Simulation summary

* Pr2Te3O12 [P-3m1]: r²SCAN cell volume V (Z = 1) 284.6 Å³
* monoclinic CdMg₃ZnS₂Te₃ [No. 8]: r²SCAN volume of the unit cell 567.4 Å³, number of formula units Z 2, volume per atom 28.37 Å³
* trigonal B₈PN₇ [No. 156]: GFN1-xTB (tight binding) conventional cell volume (16 atoms) 106.4 Å³, volume per atom 6.649 Å³
* Cs2KInH4 [Cm]: HSE cell volume V (Z = 2) 433.4 Å³
* Sr2Ir2Al [C2/c]: r²SCAN volume of the unit cell 461.2 Å³, number of atoms in the cell 20, volume per atom 23.06 Å³
* LiRhIn2 [Fm-3m]: GGA-PBEsol volume of the unit cell 265.4 Å³, number of formula units Z 4, volume per atom 16.59 Å³
* orthorhombic Sc₃Hf₄Zr₄ [No. 71]: GGA-PBEsol volume of the conventional unit cell 487.3 Å³, number of atoms in the cell 22
* Co4Ni3Al [P2/m]: MACE-MPA-0 (machine-learned potential) volume of the unit cell 89.40 Å³, number of formula units Z 1, volume per atom 11.18 Å³